{"compound": "F₆Li₃U", "space_group": "No. 11", "method": "r2SCAN+U", "density [g/cm³]": 5.87, "energy above competing phases [meV/atom]": 51}
{"compound": "B₂MnMo₂", "space_group": "No. 71", "method": "DFT (r2SCAN)", "density [g/cm³]": 8.44}
{"compound": "Ba3CaGeN4", "space_group": "P-1", "method": "DFT (r2SCAN)", "density [g/cm³]": 5.29, "cohesive energy [eV/atom]": 4.21}
{"compound": "KLuO₆SbY", "space_group": "No. 5", "method": "DFT (r2SCAN)", "density [g/cm³]": 5.43, "energy above competing phases [meV/atom]": 72, "cohesive energy [eV/atom]": 5.66}
{"compound": "Se₅Sn₂Sr", "space_group": "No. 11", "method": "DFT (r2SCAN)", "density [g/cm³]": 5.21, "energy above competing phases [meV/atom]": 70, "cohesive energy [eV/atom]": 3.46, "states at Fermi level [per eV per atom]": 0.14}
{"compound": "BaZn(CO3)F2", "space_group": "P63/m", "method": "DFT (r2SCAN)", "density [g/cm³]": 4.99, "energy above competing phases [meV/atom]": -21, "cohesive energy [eV/atom]": 5.25}
{"compound": "Al₂Hf₅N₃", "space_group": "No. 166", "method": "DFT (r2SCAN)", "density [g/cm³]": 11.09, "energy above competing phases [meV/atom]": 33, "cohesive energy [eV/atom]": 6.65, "states at Fermi level [per eV per atom]": 0.34}
{"compound": "amorphous (HfO₂)₀.₉₀₁(Ta₂O₅)₀.₀₉₉", "method": "r2SCAN+rVV10", "remark": "a learned potential made the glass", "density [g/cm³]": 9.22}
{"compound": "amorphous (SnO₂)₀.₅₇₄(SiO₂)₀.₂₀₅(MgO)₀.₁₉₅(Ga₂O₃)₀.₀₂₆", "method": "r2SCAN+rVV10", "remark": "a learned potential made the glass", "density [g/cm³]": 5.207, "Young's modulus [GPa]": 107, "mean coordination of the cations": 5.25, "mean bond length [Å]": 1.989, "formation energy [eV/atom]": -2.17}
{"compound": "C₃Ta₂Ti₂", "space_group": "No. 166", "method": "DFT (r2SCAN)", "density [g/cm³]": 9.98, "energy above competing phases [meV/atom]": 6, "cohesive energy [eV/atom]": 7.74, "states at Fermi level [per eV per atom]": 0.19}
{"compound": "BiCeHf₆O₃₂Si₈", "space_group": "No. 82", "method": "DFT (r2SCAN)", "density [g/cm³]": 7.40, "energy above competing phases [meV/atom]": 104, "cohesive energy [eV/atom]": 6.77}
{"compound": "MoNi4", "space_group": "I4/m", "method": "DFT (r2SCAN)", "density [g/cm³]": 9.72, "energy above competing phases [meV/atom]": 6, "cohesive energy [eV/atom]": 4.87, "states at Fermi level [per eV per atom]": 1.06}
{"compound": "Nb2O4(SeO3)", "space_group": "P-1", "system": "no spin", "method": "r2SCAN+rVV10", "density [g/cm³]": 4.75, "cohesive energy [eV/atom]": 5.85}
{"compound": "amorphous (SiO₂)₀.₈₁(Al₂O₃)₀.₁₂₅(Y₂O₃)₀.₀₆₅", "method": "r2SCAN+rVV10", "remark": "a learned potential made the glass", "density [g/cm³]": 2.71}
{"compound": "SrRh2Ga2", "space_group": "Fddd", "method": "DFT (r2SCAN)", "density [g/cm³]": 7.06, "energy above competing phases [meV/atom]": -54, "cohesive energy [eV/atom]": 4.43, "states at Fermi level [per eV per atom]": 0.02}
{"compound": "Ga₆Ho", "space_group": "No. 125", "method": "DFT (r2SCAN)", "density [g/cm³]": 7.33, "energy above competing phases [meV/atom]": -8, "states at Fermi level [per eV per atom]": 0.15}
{"compound": "Ga₂SbSe₄", "space_group": "No. 87", "method": "DFT (r2SCAN)", "density [g/cm³]": 5.095, "mean distance to the nearest neighbour [Å]": 2.497, "lattice constant a [Å]": 7.692, "lattice constant c [Å]": 6.358, "mean distance from the Se site to its 2 nearest neighbours [Å]": 2.430}
{"compound": "CdSeSnTe", "space_group": "No. 123", "method": "DFT (r2SCAN)", "density [g/cm³]": 6.568, "mean distance to the nearest neighbour [Å]": 2.960, "lattice constant a [Å]": 4.323, "lattice constant c [Å]": 5.921, "mean distance from the Sn site to its 6 nearest neighbours [Å]": 3.025}
{"compound": "Ba3Ni2O5", "space_group": "Pmma", "method": "r2SCAN+U", "density [g/cm³]": 5.92, "energy above competing phases [meV/atom]": 54}
{"compound": "LiN₅Zr₄", "space_group": "No. 87", "method": "DFT (r2SCAN)", "density [g/cm³]": 6.28, "energy above competing phases [meV/atom]": -6, "cohesive energy [eV/atom]": 6.65, "states at Fermi level [per eV per atom]": 0.21}
{"compound": "Sr₂FeNbO₆ (strontium iron niobate)", "space_group": "No. 225", "method": "r2SCAN+U", "density [g/cm³]": 5.53}
{"compound": "Cu₃FeNi₃", "space_group": "No. 107", "method": "DFT (PBEsol)", "density [g/cm³]": 9.222, "mean distance to the nearest neighbour [Å]": 2.465, "lattice constant a [Å]": 2.471, "lattice constant c [Å]": 24.93, "mean distance from the Cu site to its 12 nearest neighbours [Å]": 2.499}
{"compound": "N₂WZn", "space_group": "No. 186", "method": "DFT (r2SCAN)", "density [g/cm³]": 10.96, "cohesive energy [eV/atom]": 5.18}
{"compound": "amorphous (SiO₂)₀.₅₄(P₂O₅)₀.₁₉₇(B₂O₃)₀.₁₅₃(Al₂O₃)₀.₁₀₉", "method": "r2SCAN+rVV10", "remark": "a learned potential made the glass", "density [g/cm³]": 2.333, "Young's modulus [GPa]": 56.6, "mean coordination of the cations": 3.85, "mean bond length [Å]": 1.575, "formation energy [eV/atom]": -2.72}